Computed values

## monoclinic ordered AgGaSe1.5S0.5 (C2)
HSE06 + spin-orbit coupling results
intrinsic carrier concentration at 900 K: 1.2e+15 cm^-3

## trigonal AlSiO3 (P-31m), N-on-O substitution (N_{O})
r2SCAN with HSE06 band edges results
remark: further charges may be stable
(0/−1) thermodynamic transition level above the valence band edge: 2.27 eV
(0/−1) thermodynamic transition level below the conduction band edge: 4.55 eV

## RbAs (P212121)
r2SCAN with independent particles and HSE06's gap, where absorption reaches 1 per μm results
photon energy at which the absorption coefficient reaches 1 μm⁻¹: 1.27 eV

## orthorhombic Hg5O4Br2 (Ibam)
r2SCAN meta-GGA results
size of the Br NMR quadrupolar coupling CQ: 42.1 MHz
highest-frequency Br NQR line: 22.5 MHz

## trigonal ScCuBeP2 (P3m1)
r2SCAN meta-GGA results
shortest Be–P distance: 2.27 Å
shortest Cu–P distance: 2.27 Å
shortest Sc–P distance: 2.63 Å

## Ca2VO3 (Immm)
r2SCAN+U shifted to the HSE06 gap results
refractive index along the a axis at 589 nm: 2.06
refractive index along the b axis at 589 nm: 2.06
refractive index along the c axis at 589 nm: 2.07

## rhombohedral Rh2AuSn4(0001) (R-3m), Sn termination above Rh
r2SCAN meta-GGA results
E_surf: 0.86 J/m2

## triclinic Mg2In (P-1)
r2SCAN meta-GGA results
reflectance at 450 nm: 85 %
reflectance at 550 nm: 87 %
reflectance at 633 nm: 86 %
reflectance at 650 nm: 86 %

## film of rhombohedral KLuS2(10-14) on cubic InP(110)
r2SCAN+rVV10 with HSE06 band edges results
Ev(film) - Ev(substrate): -0.767 eV
Ec(film) - Ec(substrate): 1.13 eV

## rhombohedral Y9Pd6H (R3)
r2SCAN meta-GGA results
crystallographic density Dx: 6.51 g cm⁻³
cohesion energy: 4.75 eV/atom
Fermi-level density of states: 0.956 per eV per atom

## triclinic InSe3 (P1)
r2SCAN+rVV10 results
vibrational free energy at 50 K: 23 meV atom⁻¹
vibrational free energy at 100 K: 15 meV atom⁻¹
vibrational free energy at 200 K: -12 meV atom⁻¹
vibrational free energy at 298 K: -51 meV atom⁻¹
vibrational free energy at 600 K: -213 meV atom⁻¹
vibrational free energy at 1000 K: -488 meV atom⁻¹

## KHO (P21)
r2SCAN meta-GGA results
static εr: 7.7